First-principles data

Ba2LaAg5O6 [C2/m] by DFT-r2SCAN -> electrons per atom (filled shells, La 4f) 0.3, band centre from the valence band top (filled shells, La 4f) -1.28 eV, electrons per atom (filled shells, O 2p) 5.1, band centre from the valence band top (filled shells, O 2p) -1.97 eV
orthorhombic Dy₂ReB₆ [Pbam, #55] by DFT-r2SCAN -> electrons per atom (filled shells, Dy 5d) 2.1, band centre from the Fermi level (filled shells, Dy 5d) -3.44 eV, electrons per atom (filled shells, Re 5d) 5.7, band centre from the Fermi level (filled shells, Re 5d) -2.49 eV, electrons per atom (filled shells, B 2p) 2.4, band centre from the Fermi level (filled shells, B 2p) -3.82 eV
monoclinic Fe₉Rh₃B₄ [Pm, #6] by DFT-r2SCAN -> electrons per atom (filled shells, Fe 3d) 6.7, band centre from the Fermi level (filled shells, Fe 3d) -2.92 eV, electrons per atom (filled shells, Rh 4d) 8.2, band centre from the Fermi level (filled shells, Rh 4d) -3.39 eV, electrons per atom (filled shells, B 2p) 2.8, band centre from the Fermi level (filled shells, B 2p) -4.63 eV
triclinic PtC₄O₂N₂H₁₀Cl₂ [P1̄, #2] by r²SCAN+rVV10 -> electrons per atom (filled shells, N 2p) 3.2, band centre from the valence band top (filled shells, N 2p) -6.48 eV, electrons per atom (filled shells, H 1s) 0.6, band centre from the valence band top (filled shells, H 1s) -5.84 eV, electrons per atom (filled shells, Pt 5d) 8.5, band centre from the valence band top (filled shells, Pt 5d) -1.84 eV
orthorhombic Al₂TeO₆ [Pnnm, #58] by DFT-r2SCAN -> electrons per atom (filled shells, O 2p) 5.1, band centre from the valence band top (filled shells, O 2p) -2.89 eV
orthorhombic Ir₂AuZn₄ [Cmmm, #65] by DFT-r2SCAN -> electrons per atom (filled shells, Ir 5d) 8.6, band centre from the Fermi level (filled shells, Ir 5d) -2.47 eV, electrons per atom (filled shells, Au 5d) 9.8, band centre from the Fermi level (filled shells, Au 5d) -5.21 eV, electrons per atom (filled shells, Zn 3d) 10, band centre from the Fermi level (filled shells, Zn 3d) -7.20 eV
PdSnSe [P213] by DFT-r2SCAN -> electrons per atom (filled shells, Pd 4d) 9.1, band centre from the Fermi level (filled shells, Pd 4d) -3.34 eV, electrons per atom (filled shells, Sn 5s) 1.5, band centre from the Fermi level (filled shells, Sn 5s) -6.94 eV, electrons per atom (filled shells, Sn 5p) 2.2, band centre from the Fermi level (filled shells, Sn 5p) -3.01 eV
cubic NaPF₆ [Fm3̄m, #225] by DFT-r2SCAN -> electrons per atom (filled shells, P 3p) 0.8, band centre from the valence band top (filled shells, P 3p) -5.39 eV, electrons per atom (filled shells, F 2p) 5.6, band centre from the valence band top (filled shells, F 2p) -2.17 eV